compound & space group & functional & remark & result \\
\hline
HfTaB$_4$ & No. 71 & DFT-PBEsol & - & cell volume V (12 atoms) 112.2 Å³; volume per atom 9.351 Å³ \\
B1 ZrN & - & DFT-r2SCAN & - & conventional cell volume 96.44 Å³; number of formula units Z 4; volume per atom 12.06 Å³ \\
PtRuCuAl$_3$ & No. 25 & r²SCAN+SOC & - & unit cell volume 96.75 Å³; number of formula units Z 1 \\
Mn$_5$Fe & No. 65 & DFT-PBEsol & doubtful: two programs disagree under PBEsol & unit cell volume 126.9 Å³; number of atoms in the cell 12 \\
Cu$_2$Sc$_2$STe$_3$ & No. 5 & optPBE-vdW & - & unit cell volume (16 atoms) 383.0 Å³ \\
ScIrS$_3$ & No. 2 & r²SCAN+rVV10 & - & unit cell volume 380.2 Å³; number of atoms in the cell 20 \\
TaZr4TiN6 & P4mm & DFT-PBEsol & - & cell volume V (Z = 1) 134.3 Å³ \\
Mo$_3$W$_3$Pt$_2$ & No. 155 & DFT-PBEsol & - & cell volume (hexagonal axes) 368.5 Å³; number of formula units Z 3 \\
Yb2Ni12P7 & P-6 & HSE06+D3 & - & unit cell volume (21 atoms) 241.9 Å³; volume per atom 11.52 Å³ \\
CuFeRh$_4$O$_8$ & No. 216 & r²SCAN+U & - & conventional cell volume (Z = 4) 620.5 Å³ \\
SrZnOsO$_4$ & No. 107 & DFT-PBEsol & - & cell volume V (14 atoms) 179.2 Å³ \\
NiRuSi & No. 62 & DFT-r2SCAN & - & unit cell volume 142.6 Å³; number of atoms in the cell 12; volume per atom 11.88 Å³ \\
Mo2Ni21B7 & Fm-3m & DFT-r2SCAN & - & volume of the unit cell (120 atoms) 1139 Å³ \\
BaAg$_2$Ge$_2$ & No. 139 & DFT-PBEsol & - & conventional cell volume (Z = 2) 221.2 Å³ \\
Co$_3$CdN & No. 221 & DFT-r2SCAN & - & unit cell volume 55.80 Å³; number of formula units Z 1 \\
VNbC2 & Fd-3m & PET-OMAD-S (machine-learned potential) & - & unit cell volume (Z = 16) 633.4 Å³ \\
Mn$_4$AlB$_5$O$_{12}$Te & No. 82 & r²SCAN+U & - & unit cell volume 525.3 Å³; number of formula units Z 2 \\
C15 HfZn$_2$ & - & PET-MAD-S 1.6 (machine-learned potential) & - & unit-cell volume (24 atoms) 382.6 Å³ \\
Cd$_3$HgTe$_4$ & No. 221 & DFT-PBEsol & - & unit cell volume 216.0 Å³; number of atoms in the cell 8 \\
CaPdCd2 & Pnma & DFT-r2SCAN & - & unit cell volume 357.3 Å³; number of formula units Z 4; volume per atom 22.33 Å³ \\
Ba$_2$Rh$_4$Sn$_3$Sb & No. 115 & DFT-r2SCAN & - & cell volume V 233.2 Å³; number of atoms in the cell 10; volume per atom 23.32 Å³ \\
CrNb$_3$C$_2$N$_2$ & No. 156 & DFT-HSE06 & - & unit cell volume 81.86 Å³; number of atoms in the cell 8; volume per atom 10.23 Å³ \\
SnGeSi$_2$O$_8$ & No. 5 & DFT-PBEsol & - & volume of the unit cell 368.4 Å³; number of atoms in the cell 24 \\
MgZnLa$_2$In$_2$ & No. 67 & DFT-PBEsol & doubtful: it relaxed to a cell whose proportions differ from the given one's by over 8% & conventional cell volume (24 atoms) 638.4 Å³ \\